Computed values

According to r2SCAN+rVV10 shifted to the HSE06 gap, BaAgAs (I41md) has a refractive index at long wavelengths of 3.46, an electronic permittivity of 12.0, a refractive index at 589 nm of 4.14, a birefringence at long wavelengths of 0.394, a birefringence at 589 nm of 0.699 and an onset of direct absorption at 1 per μm of 0.72 eV.

According to r2SCAN+rVV10, HgHI (C2) has a hole mass (at 20° from the normal to the bc plane) of 4.0 m_e, a hole mass (along b) of 4.1 m_e and a hole mass (along [10−1]) of 8.0 m_e.

According to r2SCAN with HSE06 band edges, v_Ti in TiGeO4 (P21/c) (growth conditions most conducive to defect formation) has a formation energy with Fermi level in mid gap of 4.70 eV.

According to r2SCAN, G-phase Hf6Ni16Ge7 has a colour CIELAB (L*) of 79, a colour CIELAB (a*) of 0.00, a colour CIELAB (b*) of 6 and a colour CIELAB (C*) of 6.

At the r2SCAN level, Ti6PtSe2 (titanium platinum selenide) (P-62m) shows a unscreened plasma energy of free electrons of 2.76 eV, a least unscreened plasma energy over polarisations of 1.65 eV, a lowest plasmon of 10.92 eV, a plasmonic quality −ε1/ε2 at 633 nm of 0.20, a sunlight absorbed by an opaque piece of 39 % and a daylight through a 10 nm film of 21 %.

At the DD-r2SCANH with spin-orbit coupling level, GeS2 (I-42d) shows an excess of the least direct gap over the band gap by DD-r2SCANH of 0.19 eV.

According to r2SCAN with HSE06 band edges, S_N in Ag3NSeO3 (R3c) (equilibrated with the crystal's decomposition phases) has a formation energy with Fermi level at valence band top (charge +1) of 1.26 eV, a formation energy with Fermi level at valence band top (charge 0) of 2.21 eV and a formation energy with Fermi level at valence band top (charge -1) of 3.56 eV.

According to HSE06, F on O's site next to interstitial H in HfSiO4 (I41/amd) has a binding energy (positive if they attract) (Fermi level at the valence band's top) of -0.27 eV, a binding energy (positive if they attract) (Fermi level at mid-gap) of -0.27 eV and a binding energy (positive if they attract) (between neutral defects) of 4.17 eV.

According to r2SCAN, Ba3Mo2O8 (barium molybdenum oxide) (C2/c) has a density of 5.45 g/cm³, an energy above competing phases of 79 meV/atom and a cohesive energy of 5.76 eV/atom.

At the PBEsol level, Mg2Zn5Hg3S6Se4 (C2) shows an energy of formation of -0.67 eV/atom.

According to r2SCAN, the 2H-AgNiO2 (0001) surface (P63/mmc) (outermost layer half a layer of Ag, subsurface O) has a work function of 3.82 eV.

At the r2SCAN level, VIrPt2 intermetallic (Ama2) shows a Curie Weiss temperature of 135 K.

At the r2SCAN and HSE06 level, Gd2Mo3O12 (P-421m) shows a highest polar longitudinal frequency of 1003 cm-1.

According to r2SCAN+U, thortveitite-type Mn2As2O7 has a net moment of 0.00 μB/atom.

According to MACE-MPA-0 (machine-learned potential), Sc2TiGeC (P4/mmm) has a shear modulus (Hill average) of 79.46 GPa, a Young's modulus (Hill average) of 189.5 GPa, an elastic constant C11 of 195.0 GPa, an elastic constant C12 of 35.83 GPa, an elastic constant C13 of 54.79 GPa and an elastic constant C33 of 256.4 GPa.

At the r2SCAN level, NaTa3O8 (Ibam) shows a field gradient Vzz (Na) of 0.61 ×10²¹ V/m², a field gradient's asymmetry (Na) of 0.99, a quadrupole coupling size (Na) of 1.54 MHz and a highest NQR line (Na) of 0.888 MHz.

At the PET-MAD-S 1.6 (machine-learned potential) level, Mg2Cd5STe6 (R3m) (remark: without LO-TO splitting) shows a top optical phonon of 359 cm-1.

According to r2SCAN, V4PbC2As (P-6m2) (on the lattice of V4GaC2As) has a density of states within about 0.2 eV of the Fermi level of 0.591 states/eV per atom, a shear modulus (Hill average) of 123.5 GPa, a Young's modulus (Hill average) of 320.1 GPa, an elastic constant C11 of 408.3 GPa, an elastic constant C12 of 166.8 GPa and an elastic constant C13 of 200.8 GPa.

According to PBEsol, Na4Al3GaP4H4 (Cm) has an energy of formation of -0.43 eV/atom.

According to HSE06+BSE, NaSr2TlCl6 (R3) has a binding energy of the lowest direct exciton of 1.027 eV, an energy of the lowest bright exciton of 4.384 eV and a refractive index at 589 nm with excitons of 1.879.

According to r2SCAN, interstitial Be in YAl3N4 (Cm) (remark: with the framework broken) has a binding energy of one added Be atom of -2.24 eV.

At the rev-vdW-DF2 level, InS2 (P-3m1) shows a density of states within about 0.2 eV of the Fermi level of 0.706 states/eV per atom and a mean Fermi velocity of 5.148 10⁵ m/s.

According to r2SCAN, Ti12Ga3Ge (titanium gallium germanide) (Pmmm) has a volume of 16.2 Å³/atom.

According to r2SCAN, Y2Cu3Au intermetallic (Fmmm) has an interband ε2 (0.5 eV) of 79, an interband ε2 (0.75 eV) of 55, an interband ε2 (1 eV) of 42, an interband ε2 (1.25 eV) of 25, an interband ε2 (1.5 eV) of 19 and an interband ε2 (2 eV) of 7.9.

According to r2SCAN+rVV10, P6/mmm YCo5(0001) on F-43m InP(111)B (remark: this method failed a lab check: work of separation) has a work of separation of 3.23 J/m².

At the r2SCAN+rVV10 level, In8As2Se9 (P3) shows a net moment of 0.00 μB/atom.

According to r2SCAN, the (101) facet of La2Pt3GaSi4 (lanthanum platinum gallium silicide) (Ibam) has a surface energy of 1.24 J/m2.

In the lab, Nd2Te3 (Pnma) shows a density of 7 g/cm³ (orthorhombic, 298 K). In the lab, Nd2Te3 (phase not stated) shows a formation enthalpy of -190 kcal/mol (298 K). At the r2SCAN+rVV10 level, Nd2Te3 (Pnma) (remark: 4f levels left out) shows an energy above hull of 0.0 meV/atom, a density of 6.86 g/cm³ and a formation energy with spin-orbit coupling of -1.727 eV/atom.

According to r2SCAN, SrCa3Au4 (P4/mmm) has a mean Bader basin volume (Sr) of 18.6 Å³, a mean Bader basin volume (Ca) of 14.0 Å³ and a mean Bader basin volume (Au) of 33.9 Å³.

At the r2SCAN+rVV10 level, Cs3KAu2Bi2 intermetallic (Pm) shows a distance to the next valence band of 0.49 eV.

At the r2SCAN level, wolframite-type MgWO4 (P2/c) (at 600 K) shows a cubic forces at classical thermal displacements percent of harmonic of 20, a four phonon percent of heat carrying phonons scattering of 9 and a tunnelling percent of conductivity of 15.

At the PBEsol level, Cs2RbSbF6 (I4/m) shows a mean electron mass of 0.95 m_e.